First-principles data

| Compound | Space group | Theory | Result |
|---|---|---|---|
| BaZn2GeSi | I4mm, No. 107 | DFT-r2SCAN | Ba-site Vzz 5.55 ×10²¹ V/m²; Ba quadrupolar asymmetry parameter ηQ 0.00; absolute value of eQV_zz/h at the barium nucleus 31.7 MHz; maximum barium nuclear quadrupole resonance (NQR) frequency 15.8 MHz; Zn-site Vzz -1.86 ×10²¹ V/m²; Zn quadrupolar asymmetry parameter ηQ 0.87 |
| ScRhIrSn | I-4m2, No. 119 | DFT-r2SCAN | Sc-site Vzz -0.87 ×10²¹ V/m²; Sc quadrupolar asymmetry parameter ηQ 0.00; absolute value of eQV_zz/h at the scandium nucleus 4.65 MHz; maximum scandium nuclear quadrupole resonance (NQR) frequency 0.996 MHz; Rh quadrupolar asymmetry parameter ηQ 0.00 |
| Sc3RuPd2 | P4/mmm | DFT-r2SCAN | Ru-site Vzz 5.75 ×10²¹ V/m²; Ru quadrupolar asymmetry parameter ηQ 0.00; absolute value of eQV_zz/h at the ruthenium nucleus 64.0 MHz; maximum ruthenium nuclear quadrupole resonance (NQR) frequency 19.2 MHz; Pd-site Vzz -3.00 ×10²¹ V/m²; Pd quadrupolar asymmetry parameter ηQ 0.00 |
| CaLa2Te2 | P4/mbm, No. 127 | r2SCAN+rVV10 | Ca-site Vzz -3.07 ×10²¹ V/m²; Ca quadrupolar asymmetry parameter ηQ 0.01; absolute value of eQV_zz/h at the calcium nucleus 3.03 MHz; maximum calcium nuclear quadrupole resonance (NQR) frequency 0.648 MHz; La-site Vzz 6.17 ×10²¹ V/m²; La quadrupolar asymmetry parameter ηQ 0.92 |
| TiVB4 | P6/mmm, No. 191 | DFT-r2SCAN | Ti-site Vzz 2.60 ×10²¹ V/m²; Ti quadrupolar asymmetry parameter ηQ 0.00; absolute value of eQV_zz/h at the titanium nucleus 15.5 MHz; maximum titanium nuclear quadrupole resonance (NQR) frequency 3.32 MHz; V-site Vzz 0.59 ×10²¹ V/m²; V quadrupolar asymmetry parameter ηQ 0.00 |
| SrAg9Bi2 | R-3m, No. 166 | DFT-r2SCAN | Sr-site Vzz 2.10 ×10²¹ V/m²; Sr quadrupolar asymmetry parameter ηQ 0.00; absolute value of eQV_zz/h at the strontium nucleus 15.5 MHz; maximum strontium nuclear quadrupole resonance (NQR) frequency 2.58 MHz; Bi-site Vzz -24.6 ×10²¹ V/m²; Bi quadrupolar asymmetry parameter ηQ 0.00 |
| ScZrSnC | P-3m1 | DFT-r2SCAN | Sc-site Vzz 1.71 ×10²¹ V/m²; Sc quadrupolar asymmetry parameter ηQ 0.00; absolute value of eQV_zz/h at the scandium nucleus 9.10 MHz; maximum scandium nuclear quadrupole resonance (NQR) frequency 1.95 MHz; Zr-site Vzz 2.78 ×10²¹ V/m²; Zr quadrupolar asymmetry parameter ηQ 0.00 |
| MnPd3Pt2 | Cmmm, No. 65 | DFT-r2SCAN | Mn-site Vzz -0.59 ×10²¹ V/m²; Mn quadrupolar asymmetry parameter ηQ 0.72; absolute value of eQV_zz/h at the manganese nucleus 4.73 MHz; maximum manganese nuclear quadrupole resonance (NQR) frequency 1.31 MHz |